DFT results

Within DFT-r2SCAN, Au<sub>8</sub>Ba<sub>3</sub> (space group Immm, #71) is found to have a total magnetic moment of 0.00 μB/formula unit.
ErMg<sub>8</sub>Sr<sub>3</sub> (space group P-4m2, #115) was studied in r2SCAN+SOC (remark: another spin order may be lower), where its net moment per formula unit equals 2.70 μB.
CuIrNi<sub>6</sub> (space group P4/mmm, #123) was studied in DFT-PBEsol, where its total spin moment equals 2.81 μB/formula unit.
Fe<sub>3</sub>Pt<sub>4</sub>Zn (space group Pmmm, #47) was studied in DFT-r2SCAN, where its magnetic moment equals 0.00 μB per formula unit.
Al<sub>2</sub>As<sub>5</sub>Ga<sub>3</sub> (space group I-4m2, #119) was studied in DFT-r2SCAN, where its magnetic moment equals 0.00 μB per formula unit.
LiYTl (space group P63/mmc) was studied in DFT-r2SCAN, where its total magnetic moment equals 0.00 μB per formula unit.
Co<sub>7</sub>Pd (space group Fmmm, #69) was studied in rev-vdW-DF2 (remark: another spin order may be lower), where its magnetic moment per formula unit equals 11.77 μB.
NiRe<sub>3</sub>Ti<sub>4</sub> (space group P4/mmm, #123) was studied in DFT-r2SCAN, where its net magnetic moment equals 0.00 μB/formula unit.
BLi<sub>3</sub>O<sub>8</sub>P<sub>2</sub> (space group P-1, #2) was studied in DFT-r2SCAN, where its M<sub>tot</sub> per f.u. equals 0.00 μB.
Ag<sub>3</sub>Co<sub>4</sub>Cu (space group P-6m2, #187) was studied in optB86b-vdW (remark: another spin order may be lower), where its net moment equals 6.44 μB/formula unit.
Within DFT-PBE, BaCuGdTe<sub>3</sub> (space group Cmcm, #63) is found to have a magnetic moment of 0.00 μB/formula unit.
Within DFT-HSE06, ilmenite-type zinc metasilicate (space group R-3, #148) is found to have a total magnetic moment per formula unit of 0.00 μB.
Within DFT-HSE06, K2BiNbO6 (space group Fm-3m) is found to have a total magnetic moment of 0.00 μB per formula unit.
AcAlCuSi<sub>2</sub> (space group I4mm, #107) was studied in DFT-r2SCAN, where its net magnetic moment equals 0.00 μB per formula unit.
Within PBE+U, Ag<sub>2</sub>Cr<sub>9</sub>O<sub>19</sub> (space group C2/m, #12) (remark: another spin order may be lower) is found to have a total magnetic moment per formula unit of 18.0 μB.
Within DFT-r2SCAN, AuBP<sub>2</sub> (space group P4<sub>2</sub>/ncm, #138) is found to have a magnetic moment of 0.00 μB/formula unit.
Within DFT-r2SCAN, strontium nickelate (space group P6<sub>3</sub>mc, #186) is found to have a magnetic moment of 0.00 μB per formula unit.
Mg47Zn6RuN36 (space group P-6) was studied in DFT-r2SCAN, where its magnetic moment per formula unit equals 0.00 μB.
Within DFT-r2SCAN, LiMg<sub>7</sub>N<sub>8</sub>Sr<sub>3</sub>Y (space group P3m1, #156) is found to have a total spin moment of 0.00 μB per formula unit.
Within DFT-r2SCAN, KMnNiS<sub>2</sub> (space group P4/nmm, #129) (remark: the magnetic order is undecided) is found to have a M<sub>tot</sub> per f.u. of 1.32 μB.
Within DFT-PBE, Rb2LiAlSb2 (space group P-4m2) is found to have a total magnetic moment of 0.00 μB/formula unit.
Zn2GaPN4 (space group Pmn21) was studied in DFT-HSE06, where its total magnetic moment equals 0.00 μB/formula unit.
Pb<sub>8</sub>PdSn<sub>7</sub>Te<sub>16</sub> (space group Cm, #8) was studied in DFT-r2SCAN, where its total magnetic moment equals 0.00 μB/formula unit.
Within r2SCAN+rVV10, Cu<sub>3</sub>In<sub>3</sub>Pt<sub>2</sub>Sn<sub>2</sub>Zr<sub>5</sub> (space group C2, #5) is found to have a net moment per formula unit of 0.00 μB.